Calculations on Mn3O4F2 in #8 with HSE yield a calculated least direct gap of 2.33 eV.

With ensemble Monte Carlo (on r2SCAN's valleys corrected by HSE06), we obtain for defect chalcopyrite mercury gallium sulfide a fall of the electrons' velocity between the field of its maximum and twice that field of 23 %, a maximum drift velocity of electrons of 1.618 10⁷ cm/s, a field at which electrons reach 90% of their maximum velocity of 59 kV/cm, an electron mobility along the field by Monte Carlo of 290 cm²/(V s), a field at the electrons' peak velocity of 79 kV/cm and a mean energy of electrons at 100 kV/cm of 0.462 eV.

Calculations on AlAs in P42/mnm with HSE yield a calculated smallest direct gap of 2.294 eV. When AlAs (zincblende, F-43m) is measured, the smallest direct gap is 3.03 eV (300 K, excitonic gap, photoluminescence).

Calculations on Si2SnGe in #9 (under uniaxial strain of +2% in the [001] direction, other dimensions fixed) with LAK yield a calculated band gap of 0.9 eV.